Ag1 Cs2 P1 in Cmcm, No. 63 by r2SCAN meta-GGA => magnetic moment 0.00 μB/formula unit
langasite-type La3Ga5HfO14 by r2SCAN meta-GGA => magnetic moment 0.00 μB per formula unit
Al3 F14 H4 K6 Na3 in Immm, No. 71 by r2SCAN meta-GGA => total spin moment per formula unit 0.00 μB
Cr1 Hf3 Se8 in P-3m1, No. 164 by HSE06 hybrid DFT (remark: another spin order may be lower) => magnetic moment per formula unit 2.95 μB
MgCu5O6 in P3m1 by GGA-PBE (remark: another spin order may be lower) => magnetic moment 1.66 μB per formula unit
Sn16TeS31 in R3m by r2SCANh => magnetic moment 0.00 μB/formula unit
Hg1 Li6 in R-3, No. 148 by r2SCAN meta-GGA => total magnetic moment 0.00 μB/formula unit
Se3 Zr1 in P21/m, No. 11 by HSE06+D3 => total spin moment 0.00 μB per formula unit